Computed values

the scandium germanide Sc2Ge (space group No. 62) was studied in r2SCAN, where its energy above the convex hull equals 81 meV atom⁻¹, its cohesion energy equals 4.71 eV atom⁻¹, its total DOS at the Fermi energy equals 0.42 per eV per atom, its unrenormalized Sommerfeld coefficient γ_0 equals 3.00 mJ/(mol K²) and its ρ equals 4.46 g/cm³.